DFT results

Task: estimate the B3LYP result for GeRu₂Ti (space group Fm3̄m).
Answer: computed least direct gap 1.14 eV

Q: What does HSE06 give for CsO₇P₂Ru (space group C2)?
A: The computed least direct gap is 2.54 eV.

Q: What does HSE06 give for Br₆KMgTb (space group P3̄1c) (remark: 4f levels left out)?
A: The computed least direct gap is 5.56 eV.

Q: What does r2SCAN+rVV10 give for Br₂Mg (space group P3̄m1)?
A: The computed least direct gap is 5.12 eV.
Measurements on Br2Mg (P-3m1) find a band gap of 8.2 eV.

Task: estimate the r2SCAN+U result for diopside (CaMgO₆Si₂).
Answer: computed least direct gap 5.96 eV

Q: What does r2SCAN+rVV10 give for Ba2MgUSe5 (space group Cmc21)?
A: The computed least direct gap is 0.81 eV.

Q: What does HSE06 give for BiCs₂PYb₂ (space group P4mm)?
A: The computed least direct gap is 1.56 eV, the computed band gap with spin-orbit coupling is 1.03 eV and the computed least direct gap with spin-orbit coupling is 1.07 eV.

Task: estimate the HSE06 result for Cu₂Na₃P₂Rb (space group Pm).
Answer: computed least direct gap 1.56 eV and computed band gap with spin-orbit coupling 1.20 eV